PBEsol+SOC predicts that tetragonal ScRhNi₂ (P4/mmm) has a magnetization M of 0.2 μB per atom. SCAN+rVV10 gives ScMnAsO (P4/nmm) (spins up-up-down-down) a magnetization M of 0.0 μB per atom. DFT-r2SCAN gives rhombohedral Li₄Y₃US₈ (R-3m) a magnetization M of 0.2 μB per atom. r2SCAN+U predicts that cubic KU₂O₆ (F-43m) has a magnetization M of 0.1 μB per atom. DFT-r2SCAN predicts that Bi4GeTe7 (P-3m1) has a magnetization M of 0.0 μB per atom. DFT-PBEsol gives cubic Cs₂NaTiCl₆ (Fm-3m) (at a pressure of 1.5 GPa) a magnetization M of 0.1 μB per atom. DFT-HSE06 gives GdH3 (P63/mmc) (+2% biaxial strain in the (0001) plane, other dimensions held) a magnetization M of 1.8 μB per atom. DFT-HSE06 gives tetragonal BaLaFeO₄ (1 0 0) (I4mm) (3.8 Å thick layer) a magnetization M of 0.7 μB per atom. DFT-HSE06 gives tetragonal Fe₇Pt (I4/mmm) a magnetization M of 2.8 μB per atom. r2SCAN+U gives ZnFeAlO4 (Imma) a magnetization M of 0.0 μB per atom. r2SCAN+U gives tetragonal Sr₄Mn₃O₈Cl₂ (I4/mmm) a magnetization M of 0.0 μB per atom. DFT-r2SCAN gives MgFeP (P4/nmm) a magnetization M of 0.0 μB per atom.